Simulation summary

r2SCAN+rVV10 predicts that Sn3CdI6Br2 (C2/m) has a V/N of 38.3 Å³/atom.
r2SCAN+rVV10 gives C7H6Cl2N2S (P-1) an elastic modulus c11 of 20.6 GPa, an elastic modulus c12 of 11.5 GPa, an elastic modulus c13 of 14.2 GPa, an elastic modulus c22 of 26.9 GPa, an elastic modulus c23 of 9.0 GPa and an elastic modulus c33 of 27.6 GPa.
PBEsol gives AlRbP (C2/m) a bulk modulus K of 31 GPa.
HSE06 gives GaAgKF6 (C2) a calculated smallest valence-to-conduction band separation at the same k-point of 2.78 eV.